DFT results

crystal; space group; method; result
alunite (KAl3S2O14H6); -; DFT-r2SCAN; "field gradient Vzz (K) -1.18 ×10²¹ V/m²; field gradient's asymmetry (K) 0.00; quadrupole coupling size (K) 1.72 MHz; highest NQR line (K) 0.861 MHz; field gradient Vzz (Al) 2.66 ×10²¹ V/m²; field gradient's asymmetry (Al) 0.11"
Rb3La3PuSe8; R-3m; r2SCAN+rVV10; "field gradient Vzz (Rb) -4.00 ×10²¹ V/m²; field gradient's asymmetry (Rb) 0.14; quadrupole coupling size (Rb) 12.9 MHz; highest NQR line (Rb) 6.48 MHz; field gradient Vzz (La) 6.08 ×10²¹ V/m²; field gradient's asymmetry (La) 0.25"
C22H30N12NiO8; P-1; r2SCAN+rVV10; "field gradient Vzz (Ni) 5.53 ×10²¹ V/m²; field gradient's asymmetry (Ni) 0.18; quadrupole coupling size (Ni) 21.6 MHz; highest NQR line (Ni) 10.9 MHz"
Zn8Rh4Sc; I4/mmm; DFT-r2SCAN; "field gradient Vzz (Sc) 2.73 ×10²¹ V/m²; field gradient's asymmetry (Sc) 0.00; quadrupole coupling size (Sc) 14.5 MHz; highest NQR line (Sc) 3.11 MHz; field gradient Vzz (Rh) -10.7 ×10²¹ V/m²; field gradient's asymmetry (Rh) 0.15"
CuFeN6OC5; I4mm; DFT-r2SCAN; "field gradient Vzz (Cu) -17.4 ×10²¹ V/m²; field gradient's asymmetry (Cu) 0.00; quadrupole coupling size (Cu) 92.5 MHz; highest NQR line (Cu) 46.2 MHz; field gradient Vzz (Fe) 8.80 ×10²¹ V/m²; field gradient's asymmetry (Fe) 0.00"
ordered Rb0.5Na0.5Tl2; P6/mmm; DFT-r2SCAN; "field gradient Vzz (Rb) -0.95 ×10²¹ V/m²; field gradient's asymmetry (Rb) 0.00; quadrupole coupling size (Rb) 3.07 MHz; highest NQR line (Rb) 1.53 MHz; field gradient Vzz (Na) 0.22 ×10²¹ V/m²; field gradient's asymmetry (Na) 0.00"
RuSmGe; Pnma; DFT-r2SCAN; "field gradient Vzz (Ru) 7.95 ×10²¹ V/m²; field gradient's asymmetry (Ru) 0.19; quadrupole coupling size (Ru) 88.5 MHz; highest NQR line (Ru) 26.4 MHz; field gradient Vzz (Ge) 5.53 ×10²¹ V/m²; field gradient's asymmetry (Ge) 0.69"
CuErPbSe3; Pnma; DFT-r2SCAN; "field gradient Vzz (Pb) -6.16 ×10²¹ V/m²; field gradient's asymmetry (Pb) 0.12; field gradient Vzz (Cu) -1.36 ×10²¹ V/m²; field gradient's asymmetry (Cu) 0.34; quadrupole coupling size (Cu) 7.25 MHz; highest NQR line (Cu) 3.69 MHz"
Sn2InAg; R3m; DFT-r2SCAN; "field gradient Vzz (Ag) 2.08 ×10²¹ V/m²; field gradient's asymmetry (Ag) 0.00; field gradient Vzz (In) 0.35 ×10²¹ V/m²; field gradient's asymmetry (In) 0.00; quadrupole coupling size (In) 6.61 MHz; highest NQR line (In) 1.10 MHz"
CuNi2Ti3P6O24; P1; r2SCAN+U; "field gradient Vzz (Cu) 30.4 ×10²¹ V/m²; field gradient's asymmetry (Cu) 0.08; quadrupole coupling size (Cu) 162 MHz; highest NQR line (Cu) 81.0 MHz"
IrRhSr2Ge2; Ibam; r2SCAN+rVV10; "field gradient Vzz (Sr) -4.39 ×10²¹ V/m²; field gradient's asymmetry (Sr) 0.01; quadrupole coupling size (Sr) 32.4 MHz; highest NQR line (Sr) 5.40 MHz; field gradient Vzz (Rh) -1.44 ×10²¹ V/m²"
AlCo2Lu2; Immm; DFT-r2SCAN; "field gradient Vzz (Lu) -14.2 ×10²¹ V/m²; field gradient's asymmetry (Lu) 0.80; quadrupole coupling size (Lu) 1196 MHz; highest NQR line (Lu) 239 MHz; field gradient Vzz (Co) 1.92 ×10²¹ V/m²; field gradient's asymmetry (Co) 0.26"